DFT results

Calculations on NaGeSb (space group #186) with DFT (r2SCAN) yield a cell volume of 167.2 Å³, a number of atoms in the cell of 6 and a volume per atom of 27.86 Å³. With r²SCAN+rVV10, we obtain for Sr2CaCu (space group #99) a volume of the unit cell (4 atoms) of 144.8 Å³. Calculations on manganese diselenide (space group #58) with r²SCAN+rVV10 yield a unit cell volume (Z = 2) of 131.2 Å³. With r²SCAN+rVV10, we obtain for MnAu2Zn (space group #225) a unit cell volume (16 atoms) of 252.2 Å³. Calculations on Co3Si (space group P63/mmc) with DFT (LDA) yield a volume of the unit cell of 78.64 Å³, a number of atoms in the cell of 8 and a volume per atom of 9.830 Å³. Calculations on RuTi2 (space group #139) with HISS yield a unit-cell volume (Z = 2) of 89.82 Å³ and a volume per atom of 14.97 Å³. Calculations on CoNi3 (space group P63/mmc) with DFT (r2SCAN) yield a unit-cell volume of 84.72 Å³ and a number of formula units Z of 2. With DFT (r2SCAN), we obtain for Ca7NbSi2N9 (space group #11) a cell volume (Z = 2) of 533.5 Å³ and a volume per atom of 14.04 Å³. Calculations on GaB4AsSb4 (space group #8) with PET-OMAD-S (machine-learned potential) yield a unit cell volume of 371.4 Å³ and a number of atoms in the cell of 20. Calculations on Ga3AlN4 (space group #215) with DFT (PBEsol) yield a conventional cell volume (8 atoms) of 89.09 Å³. Calculations on Co4NiPt4Cu (space group #8) with PET-OMat-S (machine-learned potential) yield a unit-cell volume of 262.5 Å³ and a number of formula units Z of 2. Calculations on Ag2TlPO4 (space group #121) with SevenNet-l3i5+D3(BJ) (machine-learned potential) yield a cell volume V (Z = 2) of 241.9 Å³.